DFT results

Ta7W in Im-3m; GGA-PBEsol; DOS near EF (about ±0.4 eV) 1.151 states/eV per atom; Voigt–Reuss–Hill shear modulus 71.34 GPa; Young's modulus (Voigt–Reuss–Hill average) 193.2 GPa; single-crystal elastic constant C11 307.3 GPa; single-crystal elastic constant C12 176.7 GPa; single-crystal elastic constant C44 75.64 GPa